DFT results

## Pb4SSe3 (P4/mmm, No. 123)
vdW-DF results
volume of the unit cell: 253.5 Å³
number of atoms in the cell: 8

## Ga2Al2AsSb3 (Fmm2, No. 42)
BLYP results
volume of the unit cell (32 atoms): 968.8 Å³

## HfZr7O16 (P1, No. 1)
SevenNet-l3i5 (machine-learned potential) results
volume of the unit cell: 292.3 Å³
number of atoms in the cell: 24
volume per atom: 12.18 Å³

## Fe4PtNi3 (C2/m, No. 12)
GGA-PBEsol results
volume of the unit cell (16 atoms): 183.8 Å³

## ZrRuPdGa (I-4m2, No. 119)
GGA-PBEsol results
volume of the unit cell: 124.2 Å³
number of atoms in the cell: 8

## In2GaBi3 (P2/m, No. 10)
r²SCAN results
volume of the unit cell (6 atoms): 171.7 Å³

## Al4As3Sb (Pm, No. 6)
MACE-MPA-0 (machine-learned potential) results
volume of the unit cell: 198.3 Å³
number of formula units Z: 1

## YBeVO4 (P2_1/m, No. 11)
r²SCAN results
volume of the unit cell: 146.0 Å³
number of formula units Z: 2
volume per atom: 10.43 Å³

## Ti3MnCo2 (P4/mmm)
r²SCAN results
volume of the unit cell (Z = 1): 78.90 Å³

## Pb4Hf3ZrS12 (Pm)
PET-OMAD-S+D3(BJ) (machine-learned potential) results
volume of the unit cell: 426.6 Å³
number of formula units Z: 1

## MgCd2SeTe2 (Imm2, No. 44)
r²SCAN results
volume of the unit cell (Z = 2): 387.3 Å³

## L12 Ni3Mn (Pm-3m)
r²SCAN results
volume of the unit cell (4 atoms): 44.68 Å³